Calculated properties

formula; space group; case; method; remark; result
As5B4Ga (100) surface; Imm2; 5.2 Å thick film; HISS; -; theoretical minimum vertical band gap 0.857 eV
Co(BrO4)2·6H2O; P-3m1; -; r2SCAN+rVV10; -; net magnetic moment μ 0.10 μB/atom
Ba3SnO4 (barium tin oxide); Pmn21; -; r²SCAN; "has imaginary modes; without LO-TO splitting"; maximum zone-center phonon frequency (no LO-TO splitting) 513 cm-1
LiGaGeO4; R-3; -; r²SCAN; -; "rms vibrational amplitude of lithium along a single axis at T = 0 K 0.079 Å; rms vibrational amplitude of gallium along a single axis at T = 0 K 0.039 Å; rms vibrational amplitude of germanium along a single axis at T = 0 K 0.036 Å; rms vibrational amplitude of oxygen along a single axis at T = 0 K 0.059 Å"